Calculated properties

hybrid DFT (HSE06) predicts that a C substitutional on N complexed with an Y substitutional on Al (C$_{N}$–Y$_{Al}$) in wurtzite AlN [P6$_3$mc] (remark: shallow levels aren't counted) has a lowest stable charge of -1 e.
hybrid DFT (HSE06) gives Si on Zn's site next to a vacancy of O in wurtzite ZnO [P63mc] (remark: shallow levels aren't counted) a lowest stable charge of 2 e.
hybrid DFT (HSE06) predicts that a Cl substitutional on O complexed with an O vacancy defect (Cl$_{O}$–v$_{O}$) in alpha-Al$_2$O$_3$ (remark: the host may rearrange around Cl_O–v_O(-2); a lower state of Cl_O–v_O(-2) may be missing; shallow levels aren't counted) has a lowest stable charge of -2 e.
hybrid DFT (HSE06) predicts that a vacancy of Hf next to a vacancy of O in HfSiO4 [I41/amd] (remark: v_Hf–v_O(-4) may not be converged; shallow levels aren't counted) has a lowest stable charge of -4 e.